{"formula": "NbMnRuIr", "sg": "F-43m, no. 216", "case": "(110) slab, t_film = 8.7 Å", "xc": "HSE06", "net moment [μB per atom]": 1.10}